amorphous Zr0.7La0.3O1.35N0.34 / r2SCAN+rVV10 (remark: a learned potential made the glass; this method failed its lab check; its conductivities tend to be low) / Allen-Feldman thermal conductivity (600 K): 0.982 W/(m K)
CuMg4O5 (I4/mmm) / r2SCAN+U / volume: 9 Å³ per atom